Computed values

MgRh4Zn2Ga (P4/mmm) | DFT-r2SCAN | conventional cell volume: 109.0 Å³ | number of formula units Z: 1 | volume per atom: 13.63 Å³
BaPbHfZrO6 (Cm) | SevenNet-l3i5 (machine-learned potential) | cell volume: 301.4 Å³ | number of formula units Z: 2
Fe2BiSbO8 (Immm) | DFT-r2SCAN | cell volume V (Z = 2): 277.5 Å³
Os6AlSi (P4/mmm) | DFT-HSE06 | volume of the conventional unit cell: 110.1 Å³ | number of formula units Z: 1